| formula | space group | method | computed least direct gap [eV] |
|---|---|---|---|
| YSF | P-62m | DFT-r2SCAN | 2.53 |
| CeLa2O5 | P21/m, #11 | DFT-HSE06 | 3.62 |